- MgHf2Au6 (space group No. 12): r2SCAN ε2 at 0.5 eV excluding the intraband (Drude) term 37, ε2 at 0.75 eV excluding the intraband (Drude) term 31, ε2 at 1 eV excluding the intraband (Drude) term 25, ε2 at 1.25 eV excluding the intraband (Drude) term 21, ε2 at 1.5 eV excluding the intraband (Drude) term 20, ε2 at 2 eV excluding the intraband (Drude) term 16
- LaMg2Ru (space group No. 62): r2SCAN ε2 at 3 eV excluding the intraband (Drude) term 13, ε2 at 5 eV excluding the intraband (Drude) term 5.0
- VFeCoIr (space group No. 47): r2SCAN ε2 at 0.5 eV excluding the intraband (Drude) term 38, ε2 at 0.75 eV excluding the intraband (Drude) term 30, ε2 at 1 eV excluding the intraband (Drude) term 31, ε2 at 1.25 eV excluding the intraband (Drude) term 35, ε2 at 1.5 eV excluding the intraband (Drude) term 37, ε2 at 2 eV excluding the intraband (Drude) term 52
- W3CoB4 (space group Pmm2): r2SCAN ε2 at 0.5 eV excluding the intraband (Drude) term 47, ε2 at 0.75 eV excluding the intraband (Drude) term 49, ε2 at 1 eV excluding the intraband (Drude) term 54, ε2 at 1.25 eV excluding the intraband (Drude) term 46, ε2 at 1.5 eV excluding the intraband (Drude) term 32, ε2 at 2 eV excluding the intraband (Drude) term 22
- YRhIrGe2 (space group No. 129): r2SCAN ε2 at 3 eV excluding the intraband (Drude) term 10, ε2 at 5 eV excluding the intraband (Drude) term 8.0
- Sr2Ni2GeN (space group No. 71): r2SCAN ε2 at 0.5 eV excluding the intraband (Drude) term 16, ε2 at 0.75 eV excluding the intraband (Drude) term 14, ε2 at 1 eV excluding the intraband (Drude) term 14, ε2 at 1.25 eV excluding the intraband (Drude) term 12, ε2 at 1.5 eV excluding the intraband (Drude) term 12, ε2 at 2 eV excluding the intraband (Drude) term 14
- La5Ni2Al3 (space group Cmcm): r2SCAN ε2 at 3 eV excluding the intraband (Drude) term 11, ε2 at 5 eV excluding the intraband (Drude) term 5.2
- Sr2In3Ge (space group No. 8): r2SCAN ε2 at 0.5 eV excluding the intraband (Drude) term 32, ε2 at 0.75 eV excluding the intraband (Drude) term 29, ε2 at 1 eV excluding the intraband (Drude) term 24, ε2 at 1.25 eV excluding the intraband (Drude) term 26, ε2 at 1.5 eV excluding the intraband (Drude) term 27, ε2 at 2 eV excluding the intraband (Drude) term 26